First-principles data

- tetragonal BiY2Sb (I4_1/amd, no. 141): r2SCAN+rVV10 Bader volume averaged over Y sites 17.1 Å3, Bader volume averaged over Bi sites 43.9 Å3, Bader volume averaged over Sb sites 43.2 Å3
- rhombohedral samarium formate (R3m, no. 160): r2SCAN mean net atomic charge of Sm from Bader analysis 2.35 e, mean net atomic charge of H from Bader analysis 0.13 e, mean net atomic charge of C from Bader analysis 1.68 e, mean net atomic charge of O from Bader analysis -1.29 e